FeSe in P63/mmc, no. 194 | GGA-PBE | conventional cell volume (Z = 2): 63.67 Å³
Sc2CuAu2ZnAl2 in P-4m2, no. 115 | r²SCAN | conventional cell volume (8 atoms): 131.7 Å³